We ran r²SCAN+rVV10 on RuAsS (space group P21) and found that its cell volume (12 atoms) is 196.8 Å³.
When monoclinic Mo2O (space group C2/m, No. 12) is calculated with r2SCAN, the unit-cell volume is 145.9 Å³, the number of atoms in the cell is 12 and the volume per atom is 12.16 Å³.
When trigonal Ge2As2Te5 (space group P-3m1, No. 164) is calculated with vdW-DF3-opt2, the unit-cell volume (Z = 1) is 250.7 Å³ and the volume per atom is 27.85 Å³.
When KNbS2 (space group P-6m2) is calculated with MS2, the unit cell volume is 80.19 Å³, the number of formula units Z is 1 and the volume per atom is 20.05 Å³.
When tetragonal Cr2W2V7Ta (space group I4mm, No. 107) is calculated with r2SCAN, the volume of the unit cell (24 atoms) is 329.8 Å³ and the volume per atom is 13.74 Å³.
We ran PET-OMat-S (machine-learned potential) on orthorhombic HgMnS2 (space group Pmc21, No. 26) (remark: not the ground state) and found that its unit cell volume is 194.7 Å³ and its number of atoms in the cell is 8.
When orthorhombic In4N2PAs (space group Pmm2, No. 25) is calculated with HSE06, the cell volume V is 165.1 Å³, the number of formula units Z is 1 and the volume per atom is 20.64 Å³.
We ran rVV10 on rhombohedral Ti3S3Se2Te (space group R3, No. 146) and found that its unit cell volume (hexagonal axes, Z = 3) is 598.1 Å³ and its volume per atom is 22.15 Å³.
When SrMg5As4 (space group P-3m1) is calculated with r²SCAN+rVV10, the volume of the unit cell (Z = 1) is 228.6 Å³.
When Mn2Fe3Co7Ga2 (space group R-3m) is calculated with r2SCAN, the volume of the unit cell (hexagonal axes, 42 atoms) is 480.9 Å³.
We ran PET-OMat-S (machine-learned potential) on rhombohedral Fe6Nb7 (space group R-3m, No. 166) and found that its volume of the conventional unit cell (hexagonal axes, Z = 3) is 577.3 Å³.
When orthorhombic CuAgS (space group Cmcm, No. 63) is calculated with PBEsol, the unit cell volume is 213.0 Å³ and the number of formula units Z is 4.